DFT results

formula  method  V$_{th}$ [V]  log₁₀ J$_{g}$ [A/cm²]  channel sheet density N$_{s}$ [10¹²/cm²]  Φ$_{m}$,eff [eV]  work of separation (WoS) [J/m²]
TiN on 1.4 nm HfO2 and 0.5 nm SiO2, oxygen plane with 2 N, contact plane with 2 Sc  Ours   (LDA)  -0.194  0.904  19.0  4.00  7.50